Simulation summary

InGeTe<sub>3</sub> (R-3)
functional: HSE06 hybrid DFT
calculated minimum direct band gap: 1.23 eV

K2NiF5 (P212121)
functional: r2SCAN+U
calculated minimum direct band gap: 1.30 eV